DFT results

Formula, Space group, Theory, Result
ZrAu₅Zn₄, P4/mmm, r2SCAN, DOS at E_F with SOC 0.30 per eV per atom
Pt4CuZn5, P4/mmm, r2SCAN, DOS at E_F with SOC 0.24 per eV per atom; cohesive energy including spin-orbit coupling 3.67 eV per atom